crystal; symmetry; system; theory; remark; formation energy per atom [eV atom⁻¹]
La6GeSe4; Cmcm; -; r2SCAN+rVV10; -; -1.82
TaAlGe; Cmcm; -; HSE06; doubtful: it includes the strain energy of another functional's geometry; -0.26
cristobalite-type boron phosphate; I-4; -; HSE06; -; -2.42
HfIr5Al4; P4/mmm; -; mBEEF; -; -1.09
LaTi0.25Y0.75O3; Pnma; random alloy; r2SCAN+U; -; -3.76
Cs4CdZnPb2; C2/m; -; MACE-MPA-0 (machine-learned potential); -; -0.11
Ni7Rh3; C2/m; -; r2SCAN; -; 0.01
CuAu6Al2; Fmmm; -; r2SCAN; -; -0.24
LaCeAsO2; I4mm; -; r2SCAN; -; -2.97
LaGeP2; P-1; -; r2SCAN+rVV10; -; -0.88
Sb3GaS4Te2; Cm; -; r2SCAN; -; -0.19
Ag2U3Se8; P-1; -; r2SCAN+rVV10; -; -1.02
Ba3NdInO6; R-3c; -; HSE06; -; -2.48
Mg5Ge3; I4/mcm; -; r2SCAN; -; -0.18
LiCdIn2Br5; Cmc21; -; r2SCAN+rVV10; -; -1.04
potassium thiogallate (KGaS2); I-42d; -; PET-OMAD-S (machine-learned potential); -; -1.02
magnesium metaphosphate (MgP2O6); C2/c; -; r2SCAN; -; -2.59
ordered Zr0.5Ti0.5SeTe; Pm; -; LDA; doubtful: it includes the strain energy of another functional's geometry; -1.03
orthorhombic ruthenium sesquisilicide; -; -; HSE06+D3; -; -0.89
TiMn2C; P4/nmm; -; r2SCAN; -; -0.47
ordered In0.5Ga0.5Se; Pmn2_1; -; r2SCAN; doubtful: it includes the strain energy of another functional's geometry; -0.58
CaGdPd4In2; P-6m2; -; r2SCAN; -; -0.78
RbCrSe2; R3m; -; r2SCAN; -; -1.09
Ti6Ga2C; P4/mmm; -; PBEsol; -; -0.53